Simulation summary

| Compound | Symmetry | Method | Remark | Result |
|---|---|---|---|---|
| C3BrN | P21/m | LDA | doubtful: it relaxed to a cell whose proportions differ from the given one's by over 8% | volume of the conventional unit cell 169.6 Å³; number of formula units Z 2 |
| Os2As2TeSe | P-1 | r2SCAN | - | cell volume 229.5 Å³; number of formula units Z 2; volume per atom 19.13 Å³ |
| Ti3ZnN | P63/mmc | r2SCAN+D3(BJ)-ATM | - | unit cell volume (10 atoms) 134.8 Å³ |
| KTlS2 | I4/mcm | r2SCAN | - | unit cell volume (16 atoms) 422.6 Å³ |
| Ba2V3(PF6)F18 | R3m | HSE06 | - | volume of the unit cell (hexagonal axes, Z = 3) 1420 Å³; volume per atom 15.78 Å³ |
| CaLaNi6Pd2B2 | P6/mmm | r2SCAN | - | cell volume (12 atoms) 160.6 Å³ |
| CsPdCu5P2 | P4/mmm | r2SCAN | - | volume of the unit cell 164.1 Å³; number of atoms in the cell 9 |
| Ti2Ir3In | P4/mmm | r2SCAN | - | unit cell volume 93.48 Å³; number of formula units Z 1 |
| SiCl2 (silicon(II) chloride) | R-3 | r2SCAN+D4 | - | cell volume (hexagonal axes) 1559 Å³; number of formula units Z 18 |
| RhZn7 | Fm-3m | r2SCAN | - | volume of the conventional unit cell (Z = 4) 438.4 Å³ |
| KCuP2S6 | I4/mcm | r2SCAN | - | cell volume V (Z = 4) 980.8 Å³; volume per atom 24.52 Å³ |
| CdI2-type hafnium(IV) sulfide | - | r2SCAN+D3(BJ) | - | cell volume V 66.53 Å³; number of atoms in the cell 3; volume per atom 22.18 Å³ |
| CaNiZn4 | P-6m2 | BLYP | - | unit-cell volume 107.5 Å³; number of atoms in the cell 6 |
| Ta2Nb5Pd | I4/mmm | PBEsol | - | cell volume V 272.9 Å³; number of formula units Z 2; volume per atom 17.06 Å³ |
| MgO | R3m | PBEsol | - | volume of the conventional unit cell (hexagonal axes) 286.8 Å³; number of formula units Z 12 |
| MgY2Zn2Cd2 | P1 | r2SCAN | - | volume of the conventional unit cell (14 atoms) 309.3 Å³ |
| WMnO4 | Cmcm | r2SCAN | not the ground state | volume of the unit cell (24 atoms) 339.2 Å³ |
| SnZn3O4 | P3m1 | SevenNet-0 (machine-learned potential) | - | unit cell volume (8 atoms) 111.2 Å³ |
| HfTa2Ti3N6 | P-6m2 | PET-OMat-S (machine-learned potential) | - | unit cell volume 123.9 Å³; number of formula units Z 1 |
| SrO2 | I4/mmm | PBEsol | - | conventional cell volume (Z = 2) 82.33 Å³ |
| ScBr2Cl | P1 | rVV10 | - | unit cell volume 230.6 Å³; number of formula units Z 2 |
| Ba2Ge2Se5 | Pnma | r2SCAN+rVV10 | - | volume of the conventional unit cell (36 atoms) 1058 Å³ |
| BiTeF | P6_3mc | r2SCAN+D4 | - | unit cell volume (Z = 2) 163.1 Å³; volume per atom 27.18 Å³ |
| Cs2PdTe2 | Immm | r2SCAN | - | unit cell volume (Z = 2) 390.5 Å³ |